Simulation summary

Within r2SCAN, Ag3S4V (Pmn21, #31) is found to have a largest longitudinal e of 0.36 C/m², a largest longitudinal d of 13.7 pC/N, a largest shear d of 22.2 pC/N, a size of hydrostatic d of 4.7 pC/N, a largest longitudinal g of 102 mV m/N and a largest thickness coupling k2 of 1.0 %.
cesium iodate (R3m, #160) was studied in r2SCAN, where its largest longitudinal e equals 0.72 C/m², its largest longitudinal d equals 24.3 pC/N, its largest shear d equals 44.0 pC/N, its size of hydrostatic d equals 19.8 pC/N, its largest longitudinal g equals 332 mV m/N and its largest thickness coupling k2 equals 20.7 %.
B2BiHO5 (P31, #144) was studied in r2SCAN, where its largest longitudinal e equals 2.72 C/m², its largest longitudinal d equals 17.0 pC/N, its largest shear d equals 22.0 pC/N, its size of hydrostatic d equals 19.9 pC/N, its largest longitudinal g equals 78.3 mV m/N and its largest thickness coupling k2 equals 22.9 %.
Within r2SCAN, O6PtTeZn (P42nm, #102) is found to have a largest longitudinal e of 0.16 C/m², a largest longitudinal d of 0.9 pC/N, a largest shear d of 2.3 pC/N, a size of hydrostatic d of 0.0 pC/N, a largest longitudinal g of 8.3 mV m/N and a largest thickness coupling k2 of 0.1 %.